{"formula": "monoclinic F7RuXe", "sg": "P2_1/c, monoclinic", "xc": "HSE06", "calculated minimum direct energy gap [eV]": 3.59}